We ran DFT (r2SCAN) on W2NiPt8 intermetallic (C2/m) and found that its field gradient Vzz (W) is 3.90 ×10²¹ V/m², its field gradient's asymmetry (W) is 0.01, its field gradient Vzz (Ni) is 4.86 ×10²¹ V/m², its quadrupole coupling size (Ni) is 19.0 MHz and its highest NQR line (Ni) is 9.69 MHz. When ScHfC (scandium hafnium carbide) (Pmmn) is calculated with DFT (r2SCAN), the field gradient Vzz (Sc) is 3.78 ×10²¹ V/m², the field gradient's asymmetry (Sc) is 0.08, the quadrupole coupling size (Sc) is 20.1 MHz, the highest NQR line (Sc) is 4.30 MHz, the field gradient Vzz (Hf) is -25.0 ×10²¹ V/m² and the field gradient's asymmetry (Hf) is 0.02. We ran DFT (r2SCAN) on YPtCuSi2 (yttrium platinum copper silicide) (I-4m2) and found that its field gradient Vzz (Cu) is 0.40 ×10²¹ V/m², its field gradient's asymmetry (Cu) is 0.00, its quadrupole coupling size (Cu) is 2.11 MHz, its highest NQR line (Cu) is 1.05 MHz and its field gradient Vzz (Si) is -0.53 ×10²¹ V/m². When Ca3Ni2Zn7 intermetallic (R-3m) is calculated with DFT (r2SCAN), the field gradient Vzz (Ni) is 1.11 ×10²¹ V/m², the field gradient's asymmetry (Ni) is 0.00, the quadrupole coupling size (Ni) is 4.35 MHz and the highest NQR line (Ni) is 2.17 MHz. When ZnMoF5 (P21/c) is calculated with r2SCAN+U, the field gradient Vzz (Zn) is 6.75 ×10²¹ V/m², the field gradient's asymmetry (Zn) is 0.80, the quadrupole coupling size (Zn) is 19.9 MHz, the highest NQR line (Zn) is 5.45 MHz, the field gradient Vzz (Mo) is 4.73 ×10²¹ V/m² and the field gradient's asymmetry (Mo) is 0.43. We ran DFT (r2SCAN) on Au7In2Ge2 (gold indium germanide) (C2/m) and found that its field gradient Vzz (In) is -6.01 ×10²¹ V/m², its field gradient's asymmetry (In) is 0.11, its quadrupole coupling size (In) is 112 MHz, its highest NQR line (In) is 18.7 MHz, its field gradient Vzz (Ge) is -8.10 ×10²¹ V/m² and its field gradient's asymmetry (Ge) is 0.22. We ran DFT (r2SCAN) on La3Co2In3 intermetallic (C2/m) and found that its field gradient Vzz (Co) is 9.85 ×10²¹ V/m², its field gradient's asymmetry (Co) is 0.14, its quadrupole coupling size (Co) is 100 MHz and its highest NQR line (Co) is 21.4 MHz. When Ba2YWO6 (barium yttrium tungsten oxide) (C2/m) is calculated with r2SCAN+U, the field gradient Vzz (Ba) is 2.59 ×10²¹ V/m², the field gradient's asymmetry (Ba) is 0.80, the quadrupole coupling size (Ba) is 14.8 MHz, the highest NQR line (Ba) is 8.13 MHz, the field gradient Vzz (Y) is 2.84 ×10²¹ V/m² and the field gradient's asymmetry (Y) is 0.05.